| Formula | Symmetry | Theory | Remark | Result |
|---|---|---|---|---|
| TiAu$_2$ | I4/mmm | LAK | - | volume of the unit cell 106.9 Å³; number of atoms in the cell 6 |
| KOsF$_6$ | R-3m | r2SCAN | - | volume of the unit cell (hexagonal axes, Z = 3) 363.1 Å³ |
| K$_2$Hf(AsO$_4$)$_2$ | P-3 | r2SCAN | - | volume of the unit cell (13 atoms) 222.8 Å³; volume per atom 17.14 Å³ |
| Cs$_2$S$_2$O$_7$ | C2 | r2SCAN | - | volume of the unit cell 502.3 Å³; number of formula units Z 2 |
| Sr$_2$ZnWO$_6$ | Fm-3m | PET-OMAD-S+D3(BJ) (machine-learned potential) | - | volume of the unit cell (40 atoms) 488.1 Å³ |
| LiPt | P-6m2 | PBEsol | - | volume of the unit cell (Z = 1) 27.24 Å³ |
| NbW$_3$S$_8$ | Pm | GFN1-xTB (tight binding) | doubtful: it relaxed to a cell whose proportions differ from the given one's by over 8% | volume of the unit cell (Z = 1) 201.8 Å³ |
| PbLa2S4 | I-42d | r2SCAN+rVV10 | - | volume of the unit cell 675.6 Å³; number of atoms in the cell 28 |
| InGa3Sb4 | P-43m | r2SCAN+rVV10 | - | volume of the unit cell 239.6 Å³; number of atoms in the cell 8 |
| LiCrMoCl$_7$ | C2 | r2SCAN | - | volume of the unit cell (Z = 4) 894.4 Å³ |
| NiMnCr$_2$O$_6$ | R3 | r2SCAN+U | - | volume of the unit cell (hexagonal axes, 30 atoms) 288.3 Å³; volume per atom 9.610 Å³ |
| Lu$_2$SbBi | R-3m | PET-MAD-S 1.6 (machine-learned potential) | - | volume of the unit cell (hexagonal axes, Z = 3) 340.6 Å³; volume per atom 28.39 Å³ |
| Al$_3$BP$_3$Sb | Amm2 | r2SCAN+D3(BJ) | - | volume of the unit cell (16 atoms) 316.5 Å³ |
| In$_3$Al$_2$As$_3$Bi$_2$ | R3m | PBE+D3(BJ) | - | volume of the unit cell (hexagonal axes) 907.8 Å³; number of formula units Z 3 |
| D022 TaAl$_3$ | - | PBE | - | volume of the unit cell 127.8 Å³; number of atoms in the cell 8; volume per atom 15.98 Å³ |
| Ca$_5$Co$_2$N$_6$ | C2/c | r2SCAN | - | volume of the unit cell (52 atoms) 746.2 Å³ |
| V$_2$BS | P6$_3$/mmc | r2SCAN | - | volume of the unit cell 92.16 Å³; number of formula units Z 2; volume per atom 11.52 Å³ |
| Y$_2$SiBr$_2$ | R-3m | r2SCAN+rVV10 | - | volume of the unit cell (hexagonal axes, Z = 3) 427.7 Å³ |
| LaYSiS$_5$ | P2$_1$/c | r2SCAN+rVV10 | - | volume of the unit cell 708.5 Å³; number of atoms in the cell 32 |
| ordered ZnS$_{0.5}$Se$_{0.5}$ | Cm | PBEsol | - | volume of the unit cell 165.8 Å³; number of atoms in the cell 8 |
| Ba$_6$Sr$_2$CaZn$_3$ | Cmm2 | r2SCAN+SOC | - | volume of the unit cell 1087 Å³; number of formula units Z 2; volume per atom 45.31 Å³ |
| gamma-InSe | - | PBE+D4 | - | volume of the unit cell (hexagonal axes) 353.6 Å³; number of atoms in the cell 12 |
| SnGeAs | R-3m | r2SCAN+rVV10 | - | volume of the unit cell (hexagonal axes) 464.6 Å³; number of formula units Z 6; volume per atom 25.81 Å³ |
| MgHf$_4$Zn | P4/mmm | HSE06 | - | volume of the unit cell 128.1 Å³; number of formula units Z 1 |